Within MACE-MPA-0+D3(BJ) (machine-learned potential), Ag₂InAlO₄ (silver indium aluminum oxide) (space group P3̄m1, #164) is found to have a unit-cell volume of 103.7 Å³, a number of formula units Z of 1 and a volume per atom of 12.96 Å³. Within r2SCAN meta-GGA, Sc7GaN8 (space group I4/mmm) is found to have a unit-cell volume of 357.7 Å³ and a number of atoms in the cell of 32. Zn₄Te₃Se (space group Pm3̄m, #221) was studied in DFT-LDA, where its unit-cell volume equals 167.3 Å³, its number of formula units Z equals 1 and its volume per atom equals 20.91 Å³. Within DFT (PBEsol), CaBe5As4 (space group P-3m1) is found to have a unit-cell volume (Z = 1) of 153.3 Å³. Within HSE06 hybrid DFT, BaPt3Ag2 (space group P6/mmm) is found to have a unit-cell volume (Z = 1) of 121.7 Å³. Within r²SCAN+rVV10, MgCd₃S₄ (magnesium cadmium sulfide) (space group I4̄2m, #121) is found to have a unit-cell volume of 389.6 Å³ and a number of formula units Z of 2. Within DFT (PBEsol), ZrGeSiO₆ (space group P2, #3) is found to have a unit-cell volume of 165.7 Å³ and a number of atoms in the cell of 9. Within r2SCAN meta-GGA, VCoPd6 (space group P4/mmm) is found to have a unit-cell volume of 115.0 Å³ and a number of atoms in the cell of 8.